{"compound": "RhPd2", "space_group": "I4/mmm", "system": "neutral Pd vacancy", "method": "DFT (r2SCAN)", "net magnetic moment of the vacancy supercell relative to the pristine supercell [μ_B]": -0.73}
{"compound": "Na2LiNi3O6", "space_group": "P-1", "system": "V_Ni[0]", "method": "r2SCAN+U", "net magnetic moment of the vacancy supercell relative to the pristine supercell [μ_B]": 0.00}
{"compound": "Y4N3", "space_group": "R-3m", "system": "V_N[0]", "method": "DFT (r2SCAN)", "net magnetic moment of the vacancy supercell relative to the pristine supercell [μ_B]": -3.13}
{"compound": "CdIn4As4S", "space_group": "R3m", "system": "V_S[0]", "method": "r2SCAN+rVV10", "net magnetic moment of the vacancy supercell relative to the pristine supercell [μ_B]": 0.00}
{"compound": "La3GaO6", "space_group": "Cmc21", "system": "V_La[0]", "method": "DFT (r2SCAN)", "net magnetic moment of the vacancy supercell relative to the pristine supercell [μ_B]": 1}
{"compound": "BiInO4", "space_group": "P21/c", "system": "neutral O vacancy", "method": "DFT (r2SCAN)", "net magnetic moment of the vacancy supercell relative to the pristine supercell [μ_B]": 0.00}
{"compound": "Ti3CO2", "space_group": "Fddd", "system": "V_O[0]", "method": "DFT (r2SCAN)", "net magnetic moment of the vacancy supercell relative to the pristine supercell [μ_B]": 0.00}
{"compound": "TlMo3S3", "space_group": "P63/m", "system": "V_S[0]", "method": "DFT (r2SCAN)", "net magnetic moment of the vacancy supercell relative to the pristine supercell [μ_B]": 0.00}
{"compound": "FeV3N4", "space_group": "P63/mmc", "system": "neutral N vacancy", "method": "DFT (r2SCAN)", "net magnetic moment of the vacancy supercell relative to the pristine supercell [μ_B]": 2.17}